DFT results

Formula	Space group	Theory	per-axis rms displacement of Ca atoms from equilibrium at 298 K [angstrom]	per-axis rms displacement of La atoms from equilibrium at 298 K [angstrom]	per-axis rms displacement of As atoms from equilibrium at 298 K [angstrom]	per-axis rms displacement of Se atoms from equilibrium at 298 K [angstrom]
CaLaAsSe	R3m	r2SCAN+rVV10	0.096	0.083	0.086	0.092